Simulation summary

Q: What does PBEsol+DMFT at 600 K with a fixed double counting, paramagnetic give for CrRu4Ga2Al (P4/mmm)?
A: The E_g (DMFT, paramagnetic) is 0.0 eV, the DMFT mass renormalization is 1.90, the DMFT Sommerfeld coefficient C_el/T per formula unit is 41.1 mJ/(mol K²), the instantaneous local moment from dynamical mean-field theory is 2.4 μB and the long-time local moment from DMFT is 1.50 μB.